hexagonal BaSnSeS (P63mc) by r2SCAN+rVV10 -> Ba 5p electron count per atom (filled states) 6.0, centre of gravity of the occupied Ba 5p states with respect to the top of the valence band -13.86 eV, Sn 5s electron count per atom (filled states) 1.8, centre of gravity of the occupied Sn 5s states with respect to the top of the valence band -6.50 eV, Sn 5p electron count per atom (filled states) 2.0, Se 4p electron count per atom (filled states) 4.8
Tl3YSc2Te6 (C2/m) by r2SCAN+rVV10 -> Te 5s electron count per atom (filled states) 1.7, centre of gravity of the occupied Te 5s states with respect to the top of the valence band -11.56 eV, Te 5p electron count per atom (filled states) 4.6, centre of gravity of the occupied Te 5p states with respect to the top of the valence band -3.04 eV
orthorhombic ZnN6O14 (Fdd2) by r2SCAN+rVV10 -> Zn 3d electron count per atom (filled states) 10, centre of gravity of the occupied Zn 3d states with respect to the top of the valence band -4.46 eV, N 2p electron count per atom (filled states) 2.0, centre of gravity of the occupied N 2p states with respect to the top of the valence band -8.19 eV, O 2p electron count per atom (filled states) 4.3, centre of gravity of the occupied O 2p states with respect to the top of the valence band -3.95 eV
hexagonal Sc3Zr2Sb3 (P63/mcm) by r2SCAN meta-GGA -> Sb 5p electron count per atom (filled states) 3.8, band center ε_5p − EF of occupied Sb states -3.56 eV